Calculated properties

hexagonal Ni₃PdInBi (space group P6̄m2, hexagonal)
functional: HISS+SOC
unit-cell volume: 90.85 Å³
number of atoms in the cell: 6

tetragonal Rb₂TcBr₅F (space group I4mm, tetragonal)
functional: r2SCAN+rVV10
volume of the conventional unit cell: 542.5 Å³
number of atoms in the cell: 18

tetragonal Cs₂Ba₂OTe₂ (space group I4/mmm, tetragonal)
functional: r²SCAN
unit cell volume (14 atoms): 567.8 Å³

cubic TaFe₄Zn (space group F4̄3m, cubic)
functional: MACE-MPA-0 (machine-learned potential)
conventional cell volume: 309.3 Å³
number of formula units Z: 4

tetragonal LaPdMnGe₂ (space group I4̄m2, tetragonal)
functional: PBEsol
conventional cell volume (10 atoms): 186.9 Å³
volume per atom: 18.69 Å³

tetragonal YZrSn (space group P4/nmm, tetragonal)
functional: r²SCAN
unit-cell volume (Z = 2): 157.9 Å³

cubic NaHgSbSe₃ (space group P2₁3, cubic)
functional: r2SCAN+rVV10
unit cell volume (24 atoms): 733.4 Å³
volume per atom: 30.56 Å³

cubic Ti₉Rh₇ (space group Pm3̄m, cubic)
functional: PBE
volume of the conventional unit cell (16 atoms): 241.6 Å³

LaRh2B2C (space group I4/mmm)
functional: r2SCAN+D3(BJ)-ATM
unit cell volume: 154.5 Å³
number of atoms in the cell: 12
volume per atom: 12.87 Å³

monoclinic Zr₂PdPtSn₂ (space group Pm, monoclinic)
functional: r²SCAN
unit-cell volume: 516.5 Å³
number of formula units Z: 4

EuTiF6 (space group Fm-3m)
functional: r²SCAN
unit-cell volume: 614.4 Å³
number of formula units Z: 4
volume per atom: 19.20 Å³

tetragonal SrLa₂ (space group I4/mmm, tetragonal)
functional: r²SCAN
cell volume V: 255.2 Å³
number of formula units Z: 2